Simulation summary

Task: estimate the r2SCAN result for Hf2GaBi3 [P-4m2].
Answer: elastic modulus c11 142 GPa, elastic modulus c12 64.0 GPa, elastic modulus c13 50.6 GPa, elastic modulus c33 164 GPa, elastic modulus c44 45.1 GPa and elastic modulus c66 81.6 GPa

Task: estimate the r2SCAN+rVV10 result for a-Ti21Hf12.3O66.7 (remark: a learned potential made the glass).
Answer: high-frequency relative permittivity (ε_∞) 5.09 and static dielectric constant 25.0

Q: What does PBEsol give for RbLiH2BrCl3 [P1]?
A: The polycrystalline shear wave velocity is 1.538 km/s and the Θ_D (elastic) is 178.8 K.

Task: estimate the r2SCAN result for CoPd2Pt [P4mm].
Answer: average QTAIM atomic volume of Co 10.1 Å³, average QTAIM atomic volume of Pd 15.0 Å³ and average QTAIM atomic volume of Pt 16.4 Å³

Task: estimate the PBEsol result for Cu2SO3 [P2_1/c] (+1.6% biaxial strain parallel to (010), zero out-of-plane strain).
Answer: energy at which optical absorption first reaches 10 per micrometre 2.228 eV, 589 nm reflectivity 23.70 %, optical constant n at 589 nm 2.845, imaginary part of the refractive index at 589 nm 0.362, optical constant n at 193 nm 1.846 and imaginary part of the refractive index at 193 nm 0.812

Task: estimate the HSE06 result for the (Mg(Ti) + Sc(Ti)) complex in tetragonal SrTiO3 [I4/mcm] (remark: sensitive to the host's soft mode; the perfect host can distort, which the reference lacks; Mg_Ti–Sc_Ti(0) has rearranged away from the named sites; the host may rearrange around Mg_Ti–Sc_Ti(0); Mg_Ti–Sc_Ti(-1) has rearranged away from the named sites; the host may rearrange around Mg_Ti–Sc_Ti(-1)).
Answer: acceptor ionization energy (0/-1) 0.53 eV

Q: What does r2SCAN give for Ho2HgO4 [C2/m]?
A: The electronic part of the relative permittivity (ε_el) is 4.44, the ionic part of the relative permittivity is 9.04, the refr. index is 2.11, the Δn is 0.147, the sub-bandgap reflectance is 0.127 and the α_el is 13.0 Å³ per formula unit.

Q: What does r2SCAN give for Y6PS5 [C2/m]?
A: The electronic DOS at the Fermi energy is 0.39 per eV per atom.

Q: What does r2SCAN+rVV10 give for a bilayer with phosphorene on top of Cu2WS4?
A: The interface binding energy is 14.4 meV Å⁻², the separation between the two sheets is 3.34 angstrom and the interfacial dipole step ΔV is 0.0125 eV.

Task: estimate the r2SCAN result for Ti3Ta deposited on ZrO2 (remark: a learned potential made the glass).
Answer: vacuum WF of the gate electrode with the dielectric removed 3.69 eV and unrelaxed work of adhesion 4.51 J m-2

Q: What does r2SCAN+rVV10 shifted to the HSE06 gap give for Sr6AsN2Cl3 [C2/m]?
A: The calculated absorption onset relative to the band gap is 0.16 eV, the threshold energy for direct absorption of 10 per micrometer is 3.01 eV, the direct-transition absorption coefficient α(589 nm) is 0.00 per μm and the η_max of an ideal 0.5 μm thick solar cell (direct transitions only) is 9.8 %.

Task: estimate the r2SCAN+U result for U2AmO6 [P2].
Answer: electron effective mass in a direction tilted 16 degrees from the perpendicular to the ab plane 4.7 mₑ, electron mass parallel to the b-axis 9.1 mₑ and electron effective mass along a direction 16° from [100] 14 mₑ

Q: What does r2SCAN give for CaCu2Ga2 [I4/mmm] (remark: metallic, and in good metals electrons carry most of the heat)?
A: The B/G is 2.34, the v_l is 4.59 km/s, the transverse wave speed c_T is 2.39 km/s, the average sound velocity is 2.68 km/s, the T_D is 307 K and the minimum lattice contribution to the thermal conductivity is 0.77 W/(m·K).

Q: What does r2SCAN give for a (10-11)-oriented PdPt3Cu2 surface [P-3m1] (terminated by half a plane of Pt, with PdCu2 beneath)?
A: The azimuthally averaged tensile surface stress is 1.5 N/m.

Q: What does LDA give for TaVB4 [P6/mmm] (on the lattice of ScVB4)?
A: The calculated band-gap energy is 0.0 eV.

Task: estimate the r2SCAN result for Y5Ga2B8 [P4/mbm].
Answer: bulk modulus B_0 120 GPa